{"compound": "wurtz-stannite Cu2CdSiS4", "system": "Ni dopant on a Cu site (Ni(Cu))", "method": "r2SCAN with HSE06 band edges", "zero-phonon line (ZPL) for electron capture at q = +1 [eV]": 1.51, "E_rel (e⁻ capture at q = +1) [eV]": 0.16, "⟨ħω⟩ (e⁻ capture, initial q = +1) [meV]": 40, "lower bound on the Huang–Rhys factor S for electron capture in charge state +1": 4.0, "configuration-coordinate crossing-point barrier for electron capture by the +1 charge state [eV]": 2.82, "free-to-bound emission peak (radiative electron capture, initial q = +1) [eV]": 1.35}
{"compound": "NaLuS2 (sodium lutetium sulfide)", "space_group": "R-3m, rhombohedral", "system": "S vacancy (V(S))", "method": "r2SCAN with HSE06 band edges", "remark": "further charges may be stable", "zero-phonon transition energy for hole capture by the q = +1 defect [eV]": 1.81, "mean phonon energy Eph for capture of a hole by the +1 charge state [meV]": 22}
{"compound": "BaGa4O7", "space_group": "Pmn21, orthorhombic", "system": "O self-interstitial (O(i))", "method": "r2SCAN with HSE06 band edges", "remark": "further charges may be stable", "zero-phonon line (ZPL) for electron capture at q = -1 [eV]": 2.41, "E_rel (e⁻ capture at q = -1) [eV]": 1.49, "⟨ħω⟩ (e⁻ capture, initial q = -1) [meV]": 55, "lower bound on the Huang–Rhys factor S for electron capture in charge state -1": 27.2, "configuration-coordinate crossing-point barrier for electron capture by the -1 charge state [eV]": 0.14, "free-to-bound emission peak (radiative electron capture, initial q = -1) [eV]": 0.92}
{"compound": "Ba2TiS4", "space_group": "P21/m, monoclinic", "system": "Ba self-interstitial (Ba(i))", "method": "r2SCAN+rVV10 with HSE06 band edges", "remark": "further charges may be stable", "zero-phonon transition energy for hole capture by the q = +1 defect [eV]": 2.46, "Franck–Condon shift for hole capture at charge +1 [eV]": 0.48, "mean phonon energy Eph for capture of a hole by the +1 charge state [meV]": 34, "Huang–Rhys factor S (lower bound, hole capture, q = +1)": 14.0, "classical barrier for nonradiative hole capture in charge state +1 [eV]": 2.05, "emission peak energy for radiative hole capture in charge state +1 [eV]": 1.98}
{"compound": "KNaNdTaO5", "space_group": "P4/nmm, tetragonal", "system": "F dopant on an O site (F(O)), on the 8j site with fractional coordinates 0.02, 0.02, 0.67", "method": "r2SCAN with HSE06 band edges", "remark": "further charges may be stable", "zero-phonon transition energy for hole capture by the q = 0 defect [eV]": 4.38, "Franck–Condon shift for hole capture at charge 0 [eV]": 1.36, "mean phonon energy Eph for capture of a hole by the 0 charge state [meV]": 71, "Huang–Rhys factor S (lower bound, hole capture, q = 0)": 19.3, "classical barrier for nonradiative hole capture in charge state 0 [eV]": 1.68, "emission peak energy for radiative hole capture in charge state 0 [eV]": 3.02}
{"compound": "Ga3AlO6", "space_group": "R-3, rhombohedral", "system": "Ga vacancy (V(Ga)), Wyckoff 6c, x = 0, y = 0, z = 0.32", "method": "HSE", "zero-phonon line (ZPL) for electron capture at q = -2 [eV]": 3.36, "E_rel (e⁻ capture at q = -2) [eV]": 1.42, "⟨ħω⟩ (e⁻ capture, initial q = -2) [meV]": 65, "lower bound on the Huang–Rhys factor S for electron capture in charge state -2": 21.9, "configuration-coordinate crossing-point barrier for electron capture by the -2 charge state [eV]": 0.66, "free-to-bound emission peak (radiative electron capture, initial q = -2) [eV]": 1.94}
{"compound": "InAlTe3", "space_group": "Cc, monoclinic", "system": "Te vacancy (V(Te)), site at 0.39 0.43 0.65, multiplicity 4, Wyckoff letter a", "method": "r2SCAN+rVV10 with HSE06 band edges", "remark": "further charges may be stable", "zero-phonon transition energy for hole capture by the q = -1 defect [eV]": 1.39, "Franck–Condon shift for hole capture at charge -1 [eV]": 0.38, "mean phonon energy Eph for capture of a hole by the -1 charge state [meV]": 15, "Huang–Rhys factor S (lower bound, hole capture, q = -1)": 25.8, "classical barrier for nonradiative hole capture in charge state -1 [eV]": 0.67, "emission peak energy for radiative hole capture in charge state -1 [eV]": 1.01}
{"compound": "LaPS4", "space_group": "I41/acd, tetragonal", "system": "F dopant on a S site (F(S)), on the 32g position, fractional coordinates 0.1, 0.11, 0.0", "method": "r2SCAN+rVV10 with HSE06 band edges", "remark": "further charges may be stable", "zero-phonon line (ZPL) for electron capture at q = 0 [eV]": 1.80, "E_rel (e⁻ capture at q = 0) [eV]": 0.89, "⟨ħω⟩ (e⁻ capture, initial q = 0) [meV]": 38, "lower bound on the Huang–Rhys factor S for electron capture in charge state 0": 23.3, "configuration-coordinate crossing-point barrier for electron capture by the 0 charge state [eV]": 0.23, "free-to-bound emission peak (radiative electron capture, initial q = 0) [eV]": 0.91}
{"compound": "λ-praseodymium borate", "system": "Cl dopant on an O site (Cl(O)), Wyckoff 4c, x = 0.1, y = 0.25, z = 0.57", "method": "r2SCAN with HSE06 band edges", "zero-phonon transition energy for hole capture by the q = -1 defect [eV]": 3.97, "Franck–Condon shift for hole capture at charge -1 [eV]": 1.83, "mean phonon energy Eph for capture of a hole by the -1 charge state [meV]": 96, "Huang–Rhys factor S (lower bound, hole capture, q = -1)": 19.0, "classical barrier for nonradiative hole capture in charge state -1 [eV]": 0.63, "emission peak energy for radiative hole capture in charge state -1 [eV]": 2.14}
{"compound": "Si2(CN2)N2", "space_group": "Aea2, orthorhombic", "system": "N on the Si site (N(Si))", "method": "r2SCAN with HSE06 band edges", "zero-phonon transition energy for hole capture by the q = -2 defect [eV]": 3.11, "Franck–Condon shift for hole capture at charge -2 [eV]": 0.69, "mean phonon energy Eph for capture of a hole by the -2 charge state [meV]": 125, "classical barrier for nonradiative hole capture in charge state -2 [eV]": 2.12, "emission peak energy for radiative hole capture in charge state -2 [eV]": 2.42, "FWHM at 300 K of the luminescence from hole capture by a centre of charge -2 [eV]": 0.70}
{"compound": "double perovskite Ba2CaMoO6", "system": "O vacancy (V(O))", "method": "r2SCAN with HSE06 band edges", "remark": "further charges may be stable; The perfect crystal gains by a distortion that a defect or a carrier set off in another calculation, so it is probably unstable at 0 K, and these numbers are for the undistorted form", "zero-phonon transition energy for hole capture by the q = +1 defect [eV]": 2.63, "Franck–Condon shift for hole capture at charge +1 [eV]": 0.79, "mean phonon energy Eph for capture of a hole by the +1 charge state [meV]": 80, "Huang–Rhys factor S (lower bound, hole capture, q = +1)": 9.9, "classical barrier for nonradiative hole capture in charge state +1 [eV]": 1.07, "emission peak energy for radiative hole capture in charge state +1 [eV]": 1.84}
{"compound": "CsCuS4", "space_group": "P212121, orthorhombic", "system": "Cl dopant on a S site (Cl(S)), site at 0.18 0.9 0.1, multiplicity 4, Wyckoff letter a", "method": "r2SCAN+rVV10 with HSE06 band edges", "zero-phonon line (ZPL) for electron capture at q = 0 [eV]": 1.45, "E_rel (e⁻ capture at q = 0) [eV]": 0.61, "free-to-bound emission peak (radiative electron capture, initial q = 0) [eV]": 0.85, "FWHM at 300 K of the luminescence from electron capture by a centre of charge 0 [eV]": 0.42}
{"compound": "β-Si3N4", "space_group": "P63/m", "system": "Si on N's site, site 2c at 1/3 2/3 0.25", "method": "r2SCAN with HSE06 band edges", "remark": "further charges may be stable", "zero-phonon transition energy for hole capture by the q = -1 defect [eV]": 4.28, "Franck–Condon shift for hole capture at charge -1 [eV]": 0.73, "mean phonon energy Eph for capture of a hole by the -1 charge state [meV]": 86, "Huang–Rhys factor S (lower bound, hole capture, q = -1)": 8.5, "emission peak energy for radiative hole capture in charge state -1 [eV]": 3.55}
{"compound": "NiAs-type BaO", "space_group": "P63/mmc", "system": "Ni on Ba's site", "method": "r2SCAN with HSE06 band edges", "zero-phonon transition energy for hole capture by the q = -1 defect [eV]": 2.26, "Franck–Condon shift for hole capture at charge -1 [eV]": 1.27, "emission peak energy for radiative hole capture in charge state -1 [eV]": 0.98, "FWHM at 300 K of the luminescence from hole capture by a centre of charge -1 [eV]": 0.64}
{"compound": "HgBeTe2", "space_group": "I-42d, tetragonal", "system": "Te vacancy (V(Te))", "method": "r2SCAN+rVV10 with HSE06 band edges", "zero-phonon transition energy for hole capture by the q = -1 defect [eV]": 1.15, "Franck–Condon shift for hole capture at charge -1 [eV]": 0.84, "mean phonon energy Eph for capture of a hole by the -1 charge state [meV]": 10, "classical barrier for nonradiative hole capture in charge state -1 [eV]": 0.03}
{"compound": "Ba3TiS5", "space_group": "I4/mcm, tetragonal", "system": "Ba vacancy (V(Ba)), Wyckoff site 8h, x = 0.16, y = 0.66, z = 0", "method": "r2SCAN+rVV10 with HSE06 band edges", "remark": "further charges may be stable", "zero-phonon line (ZPL) for electron capture at q = -1 [eV]": 1.44, "E_rel (e⁻ capture at q = -1) [eV]": 0.31, "⟨ħω⟩ (e⁻ capture, initial q = -1) [meV]": 21, "lower bound on the Huang–Rhys factor S for electron capture in charge state -1": 14.6, "configuration-coordinate crossing-point barrier for electron capture by the -1 charge state [eV]": 1.04, "free-to-bound emission peak (radiative electron capture, initial q = -1) [eV]": 1.13}
{"compound": "LaGeBO5 (lanthanum borogermanate)", "space_group": "P31, trigonal", "system": "Al dopant on a Ge site (Al(Ge))", "method": "r2SCAN with HSE06 band edges", "zero-phonon line (ZPL) for electron capture at q = 0 [eV]": 4.90, "E_rel (e⁻ capture at q = 0) [eV]": 1.41, "⟨ħω⟩ (e⁻ capture, initial q = 0) [meV]": 54, "lower bound on the Huang–Rhys factor S for electron capture in charge state 0": 26.2, "configuration-coordinate crossing-point barrier for electron capture by the 0 charge state [eV]": 2.15, "free-to-bound emission peak (radiative electron capture, initial q = 0) [eV]": 3.48}
{"compound": "SrTiN2", "space_group": "P4/nmm, tetragonal", "system": "Cr dopant on a Ti site (Cr(Ti))", "method": "r2SCAN with HSE06 band edges", "remark": "further charges may be stable", "zero-phonon line (ZPL) for electron capture at q = +2 [eV]": 1.64, "E_rel (e⁻ capture at q = +2) [eV]": 0.39, "⟨ħω⟩ (e⁻ capture, initial q = +2) [meV]": 84, "lower bound on the Huang–Rhys factor S for electron capture in charge state +2": 4.7, "free-to-bound emission peak (radiative electron capture, initial q = +2) [eV]": 1.24}
{"compound": "MgGeTe2", "space_group": "R-3m, rhombohedral", "system": "Ga dopant on a Ge site (Ga(Ge))", "method": "r2SCAN+rVV10 with HSE06 band edges", "remark": "further charges may be stable", "zero-phonon line (ZPL) for electron capture at q = 0 [eV]": 0.34, "E_rel (e⁻ capture at q = 0) [eV]": 0.16}
{"compound": "AgBi3O2(PO4)2", "space_group": "P1, triclinic", "system": "C dopant on an O site (C(O)), site at 0.21 0.51 0.73, multiplicity 1, Wyckoff letter a", "method": "r2SCAN with HSE06 band edges", "remark": "further charges may be stable", "zero-phonon line (ZPL) for electron capture at q = -1 [eV]": 2.15, "E_rel (e⁻ capture at q = -1) [eV]": 0.94, "⟨ħω⟩ (e⁻ capture, initial q = -1) [meV]": 54, "lower bound on the Huang–Rhys factor S for electron capture in charge state -1": 17.5, "configuration-coordinate crossing-point barrier for electron capture by the -1 charge state [eV]": 0.38, "free-to-bound emission peak (radiative electron capture, initial q = -1) [eV]": 1.20}
{"compound": "Ba2InSbSe5", "space_group": "Cmc21, orthorhombic", "system": "Sb on the In site (Sb(In))", "method": "r2SCAN+rVV10 with HSE06 band edges", "remark": "further charges may be stable; By its imaginary polar vibration the perfect crystal would distort at 0 K, and these numbers are for the undistorted form", "zero-phonon line (ZPL) for electron capture at q = +1 [eV]": 1.02, "E_rel (e⁻ capture at q = +1) [eV]": 0.38, "⟨ħω⟩ (e⁻ capture, initial q = +1) [meV]": 21, "lower bound on the Huang–Rhys factor S for electron capture in charge state +1": 18.1, "configuration-coordinate crossing-point barrier for electron capture by the +1 charge state [eV]": 0.28, "free-to-bound emission peak (radiative electron capture, initial q = +1) [eV]": 0.65}
{"compound": "HfO2 (hafnium oxide)", "space_group": "Pca21, orthorhombic", "system": "Ni interstitial defect (Ni(i))", "method": "DD-RSH-CAM", "zero-phonon transition energy for hole capture by the q = +1 defect [eV]": 4.78, "Franck–Condon shift for hole capture at charge +1 [eV]": 1.87, "emission peak energy for radiative hole capture in charge state +1 [eV]": 2.91, "FWHM at 300 K of the luminescence from hole capture by a centre of charge +1 [eV]": 0.84}
{"compound": "HfZr3O8", "space_group": "P1, triclinic", "system": "Nb dopant on a Zr site (Nb(Zr)), site at 0.53 1.0 0.5, multiplicity 1, Wyckoff letter a", "method": "r2SCAN with HSE06 band edges", "zero-phonon transition energy for hole capture by the q = 0 defect [eV]": 3.80, "Franck–Condon shift for hole capture at charge 0 [eV]": 0.78, "mean phonon energy Eph for capture of a hole by the 0 charge state [meV]": 73, "Huang–Rhys factor S (lower bound, hole capture, q = 0)": 10.6, "emission peak energy for radiative hole capture in charge state 0 [eV]": 3.02}
{"compound": "Mg2Al4Si5O18", "space_group": "Cccm", "system": "Mg vacancy", "method": "r2SCAN with HSE06 band edges", "remark": "further charges may be stable", "zero-phonon line (ZPL) for electron capture at q = -1 [eV]": 3.65, "E_rel (e⁻ capture at q = -1) [eV]": 1.46, "⟨ħω⟩ (e⁻ capture, initial q = -1) [meV]": 86, "lower bound on the Huang–Rhys factor S for electron capture in charge state -1": 17.0, "configuration-coordinate crossing-point barrier for electron capture by the -1 charge state [eV]": 0.81, "free-to-bound emission peak (radiative electron capture, initial q = -1) [eV]": 2.18}